First-principles data

Q: What does mBEEF give for W5NbTa4 [#123]?
A: The cell volume V is 162.1 Å³ and the number of formula units Z is 1.

Q: What does DFT-r2SCAN give for BaAg2SiSe2S2 [C2]?
A: The cell volume V (16 atoms) is 398.1 Å³.

Task: estimate the DFT (LDA) result for PtSi4C4Sn [#156].
Answer: cell volume V (10 atoms) 124.3 Å³

Q: What does DFT-PBEsol give for Fe2Sc [#227]?
A: The cell volume V is 320.6 Å³ and the number of formula units Z is 8.

Q: What does DFT-PBE give for BC8 Ge?
A: The cell volume V is 352.2 Å³ and the number of atoms in the cell is 16.

Q: What does DFT-r2SCAN give for BaRh6Bi4 [P-6m2]?
A: The cell volume V (11 atoms) is 224.2 Å³.

Task: estimate the DFT-r2SCAN result for Os2WScB2 [#189].
Answer: cell volume V 218.2 Å³, number of formula units Z 3 and volume per atom 12.12 Å³

Task: estimate the r2SCAN+rVV10 result for C3NH5Br [#2].
Answer: cell volume V (20 atoms) 208.7 Å³ and volume per atom 10.43 Å³

Task: estimate the DFT (LDA) result for MoTiTe4 [#187].
Answer: cell volume V (6 atoms) 145.2 Å³

Task: estimate the PET-MAD-S 1.6+D3(BJ) (machine-learned potential) result for LiKSe [#187].
Answer: cell volume V 75.80 Å³, number of atoms in the cell 3 and volume per atom 25.27 Å³

Task: estimate the DFT-r2SCAN result for Cr2HfSiC4 [#156].
Answer: cell volume V 92.07 Å³ and number of atoms in the cell 8

Q: What does DFT-HSE06 give for CsCl-type CoSi?
A: The cell volume V (Z = 1) is 20.99 Å³ and the volume per atom is 10.49 Å³.

Q: What does DFT-r2SCAN give for NaH2AsO4·H2O [#19]?
A: The cell volume V (Z = 4) is 442.6 Å³.

Q: What does PET-OMat-S (machine-learned potential) give for Hf4Sn2SiGeO16 [Pmmm]?
A: The cell volume V (24 atoms) is 281.1 Å³ and the volume per atom is 11.71 Å³.

Task: estimate the PET-MAD-S 1.6 (machine-learned potential) result for SnPdCaGe [#36].
Answer: cell volume V 336.2 Å³ and number of atoms in the cell 16

Q: What does DFT-r2SCAN give for TiZrO4 [I-4m2]?
A: The cell volume V is 154.3 Å³ and the number of atoms in the cell is 12.

Task: estimate the DFT-PBEsol result for CoB [Cmcm].
Answer: cell volume V (Z = 4) 60.66 Å³ and volume per atom 7.583 Å³

Q: What does LAK give for TiK3NaS4 [#215]?
A: The cell volume V (9 atoms) is 406.3 Å³.

Q: What does DFT-r2SCAN give for Al2W3Nb2Ta [#5]?
A: The cell volume V is 261.3 Å³, the number of formula units Z is 2 and the volume per atom is 16.33 Å³.

Task: estimate the SevenNet-0 (machine-learned potential) result for Ir2ThSi2 [#129].
Answer: cell volume V 175.6 Å³ and number of formula units Z 2

Task: estimate the DFT-HSE06 result for stannite Cu2ZnGeSe4 [I-42m].
Answer: cell volume V (16 atoms) 353.8 Å³

Task: estimate the MACE-MPA-0 (machine-learned potential) result for Rb2TlAsO4 [Imm2].
Answer: cell volume V 345.4 Å³, number of atoms in the cell 16 and volume per atom 21.59 Å³

Task: estimate the r2SCAN+rVV10 result for Rb3(SeH)Se [P21/c].
Answer: cell volume V (24 atoms) 807.4 Å³

Task: estimate the AM05 result for Al [#225].
Answer: cell volume V (4 atoms) 64.27 Å³ and volume per atom 16.07 Å³